{"formula": "AlIrCa2O6", "sg": "C2/m", "xc": "PBEsol", "remark": "doubtful", "unit-cell volume [Å³]": 215.0, "number of formula units Z": 2, "volume per atom [Å³]": 10.75}
{"formula": "MgO", "sg": "P63/mmc", "xc": "r2SCAN", "unit cell volume (Z = 12) [Å³]": 224.2}
{"formula": "SnSi2", "sg": "Imma", "xc": "optB86b-vdW", "unit cell volume (12 atoms) [Å³]": 241.9}
{"formula": "Gd3LaO4Cl4", "sg": "Amm2", "xc": "r2SCAN", "unit-cell volume (24 atoms) [Å³]": 433.0}
{"formula": "cubic WCaSr2O6", "xc": "vdW-DF-cx", "unit cell volume [Å³]": 560.9, "number of formula units Z": 4}
{"formula": "tetragonal ruthenium sesquisilicide", "xc": "r2SCAN", "conventional cell volume [Å³]": 274.6, "number of atoms in the cell": 20}
{"formula": "Mg18GeSe6S13", "sg": "R-3", "xc": "r²SCAN+rVV10", "volume of the unit cell (hexagonal axes, 114 atoms) [Å³]": 2108}
{"formula": "MnSb2S4", "sg": "Pnma", "xc": "r2SCAN", "conventional cell volume (Z = 4) [Å³]": 647.6}
{"formula": "Rh2CdZn3", "sg": "Cmmm", "xc": "PBEsol", "cell volume [Å³]": 170.4, "number of formula units Z": 2}
{"formula": "SiIn", "sg": "I-4m2", "xc": "PBEsol", "cell volume V (4 atoms) [Å³]": 83.74}
{"formula": "B1 lead selenide", "xc": "LDA", "unit-cell volume [Å³]": 219.9, "number of formula units Z": 4}
{"formula": "AlB2-type TiB2", "sg": "P6/mmm", "xc": "TPSS", "volume of the unit cell [Å³]": 25.39, "number of atoms in the cell": 3}